First-principles data

crystal & space group & method & result \\
\hline
orthorhombic CHf$_3$Pd & Cmcm, #63 & r2SCAN & magnetization M 0.00 μB/atom \\
D019 AlZr$_3$(10$\bar{1}$0) slab & - & r2SCAN & workfunction 3.34 eV \\